Calculated properties

HF with added CF₃CO₂H (20000 Pa, 120 °C) by B3LYP-D3(BJ) (remark: the pressure is the additive's, beside 1,000 Pa of HF) => helper TS energy on nitride -0.46 eV, ETS (additive-assisted, on oxide) 0.26 eV